DFT results

We ran PET-MAD-S 1.6 (machine-learned potential) on In5AlP4As2 (space group P3m1) and found that its unit cell volume is 308.0 Å³, its number of formula units Z is 1 and its volume per atom is 25.67 Å³.

When ZnPd2S3 (space group I-4m2) is calculated with r2SCAN, the unit cell volume is 230.5 Å³ and the number of atoms in the cell is 12.

When β-GaSe (space group P63/mmc) is calculated with PBE+D3(BJ), the unit cell volume (8 atoms) is 197.3 Å³.

We ran r2SCAN+U+rVV10 on BaMnO2 (space group Pna21) and found that its unit cell volume is 285.3 Å³, its number of atoms in the cell is 16 and its volume per atom is 17.83 Å³.

When AgBiI4 (space group P2/m) is calculated with r2SCAN+rVV10, the unit cell volume is 226.9 Å³ and the number of atoms in the cell is 6.

When TiTaMoAl5 (space group P4/mmm) is calculated with r2SCAN+SOC, the unit cell volume (Z = 1) is 125.7 Å³.

When AuCu4In3 (space group P-6m2) is calculated with PBEsol, the unit cell volume (8 atoms) is 137.1 Å³.

When YIn3AlN5 (space group R3m) is calculated with PBEsol, the unit cell volume (hexagonal axes) is 448.2 Å³, the number of formula units Z is 3 and the volume per atom is 14.94 Å³.